First-principles data

According to r2SCAN+rVV10, PuK<sub>8</sub>O<sub>6</sub> [R-3, No. 148] has a layer height h from lowest to highest nucleus of 5.26 Å, a strain ε of the layer when freed from the bulk of 0.8 %, a center-to-center distance between adjacent layers in the bulk of 10.02 Å and a min. interlayer contact length of 4.94 Å.

At the r2SCAN+rVV10 level, Pd<sub>2</sub>Se<sub>3</sub> [Cmcm, No. 63] shows a layer height h from lowest to highest nucleus of 3.83 Å, a center-to-center distance between adjacent layers in the bulk of 6.38 Å and a min. interlayer contact length of 3.61 Å.